Computed values

We ran r²SCAN on HfTiSnO6 (P42nm) and found that its energy above the convex hull is 51 meV per atom, its crystal binding energy relative to isolated atoms is 6.43 eV/atom, its density is 6.96 g cm⁻³ and its ΔH_f (incl. SOC) is -2.944 eV/atom. We ran r²SCAN with spin–orbit coupling on holes in cubic Zn₂Ti₃O₈ and found that its maximum power factor divided by relaxation time at 300 K is 12 ×10¹⁰ W/(m K² s). When PbSnSSe (P2/m) is calculated with r²SCAN+rVV10, the E_form is -0.6 eV/atom. When In3Sn4Bi (Pmn21) is calculated with r²SCAN, the E_form is 0.1 eV/atom.